Simulation summary

Q: What does r2SCAN give for Ba7Ca2Mn5O20 [R-3m]?
A: The conventional cell volume (hexagonal axes) is 1504 Å³, the number of formula units Z is 3 and the volume per atom is 14.75 Å³.

Q: What does PBEsol give for Cd<sub>2</sub>Zn<sub>4</sub>Se<sub>4</sub>STe [No. 1]?
A: The unit cell volume is 293.6 Å³ and the number of atoms in the cell is 12.

Task: estimate the r2SCAN result for TiNb<sub>3</sub>C<sub>3</sub> [No. 221].
Answer: unit-cell volume 85.82 Å³ and number of formula units Z 1

Q: What does r2SCAN give for zirconium orthosilicate (ZrSiO<sub>4</sub>) [No. 164]?
A: The conventional cell volume (Z = 2) is 269.0 Å³.